| crystal | space group | functional | remark | result |
|---|---|---|---|---|
| NaGe3P3 | Pmc21 | vdW-DF-cx | - | volume of the conventional unit cell (Z = 2) 313.2 Å³; volume per atom 22.37 Å³ |
| MnNiZn2Te4 | Pmm2 | PBE | doubtful | volume of the conventional unit cell 226.3 Å³; number of formula units Z 1 |
| Sc8Si4TeSe3 | R-3m | PBEsol | - | volume of the conventional unit cell (hexagonal axes) 979.1 Å³; number of formula units Z 3 |
| BaZrPt4 | F-43m | PBEsol | - | volume of the conventional unit cell (Z = 4) 452.3 Å³ |
| YMn4Pt2Ge2 | I4/mmm | r2SCAN+rVV10 | - | volume of the conventional unit cell (18 atoms) 297.9 Å³; volume per atom 16.55 Å³ |
| hexagonal YAlO3 | P63/mmc | r2SCAN | - | volume of the conventional unit cell (10 atoms) 117.5 Å³ |
| ScAsS | Pnma | r2SCAN+rVV10 | - | volume of the conventional unit cell (12 atoms) 216.2 Å³ |
| CuAlSnS4 | P4122 | r2SCAN+rVV10 | - | volume of the conventional unit cell 525.0 Å³; number of atoms in the cell 28 |
| WSSe | Cm | PET-MAD-S 1.6+D3(BJ) (machine-learned potential) | - | volume of the conventional unit cell (12 atoms) 231.2 Å³; volume per atom 19.27 Å³ |
| LiBaSb | P63/mmc | r2SCAN | - | volume of the conventional unit cell (Z = 2) 193.1 Å³ |
| BaSeF | Cmce | r2SCAN+rVV10 | - | volume of the conventional unit cell (24 atoms) 604.1 Å³; volume per atom 25.17 Å³ |
| L21 MnPd2In | - | r2SCAN | - | volume of the conventional unit cell (Z = 4) 259.2 Å³; volume per atom 16.20 Å³ |
| TaNbC2 | P-6m2 | r2SCAN | - | volume of the conventional unit cell (4 atoms) 52.41 Å³; volume per atom 13.10 Å³ |
| BaSeI | Immm | r2SCAN | - | volume of the conventional unit cell 499.1 Å³; number of formula units Z 4 |
| FeAl | Imma | r2SCAN | - | volume of the conventional unit cell 102.1 Å³; number of formula units Z 4; volume per atom 12.76 Å³ |
| Cs2NaAsBr6 | Fm-3m | r2SCAN+rVV10 | - | volume of the conventional unit cell 1326 Å³; number of formula units Z 4 |
| wurtzite InSb | P63mc | PBEsol | - | volume of the conventional unit cell 138.7 Å³; number of atoms in the cell 4 |
| GeSi3O8 | C2 | r2SCAN | - | volume of the conventional unit cell 344.8 Å³; number of formula units Z 2; volume per atom 14.36 Å³ |
| CdZnSeS | P3m1 | MACE-MPA-0+D3(BJ) (machine-learned potential) | - | volume of the conventional unit cell 95.20 Å³; number of formula units Z 1 |
| Zr2CN | P4/nmm | SevenNet-0 (machine-learned potential) | - | volume of the conventional unit cell (Z = 2) 101.7 Å³ |
| Ag2HfBr2Cl4 | C2/m | HSE06+D3 | - | volume of the conventional unit cell 497.9 Å³; number of formula units Z 2 |
| AuAg5Sn6 | P-3m1 | LDA | - | volume of the conventional unit cell 261.4 Å³; number of atoms in the cell 12 |
| Be3WN4 | I-42m | HSE06 | - | volume of the conventional unit cell 141.8 Å³; number of formula units Z 2 |
| hexagonal WC | P-6m2 | LAK | - | volume of the conventional unit cell (2 atoms) 21.14 Å³; volume per atom 10.57 Å³ |
| Mn2VF6 | P42/mnm | r2SCAN+U+rVV10 | - | volume of the conventional unit cell (Z = 2) 230.9 Å³ |
| LaIr2O6 | P-31m | SOGGA | - | volume of the conventional unit cell (Z = 1) 120.4 Å³ |
| In4NP2As | P3m1 | PET-MAD-S 1.6 (machine-learned potential) | - | volume of the conventional unit cell 188.7 Å³; number of atoms in the cell 8 |
| Pb3SeO6 | R-3 | r2SCAN | doubtful: two programs disagree under PBEsol | volume of the conventional unit cell (hexagonal axes, Z = 3) 438.8 Å³ |
| CsKMnCl4Br2 | I-4m2 | PBEsol | - | volume of the conventional unit cell 507.0 Å³; number of formula units Z 2 |
| PdAuO2 | P63/mmc | AM05 | - | volume of the conventional unit cell (Z = 2) 113.0 Å³ |
| hcp Cu | - | PBEsol | - | volume of the conventional unit cell (2 atoms) 22.73 Å³ |
| VO(SO4) | C2 | r2SCAN+U | - | volume of the conventional unit cell 470.8 Å³; number of formula units Z 6 |